formula	space group	case	method	remark	formation energy for EF in the middle of the band gap [eV]
Cd2SnGeP4	I-4	Al on Sn's site, in the growth that favours it most	r2SCAN with HSE06 band edges	-	0.24
tetradymite (Bi2Te2S)	R-3m	F on S's site, in the growth that favours it most	r2SCAN+rVV10 with HSE06 band edges	further charges may be stable	0.53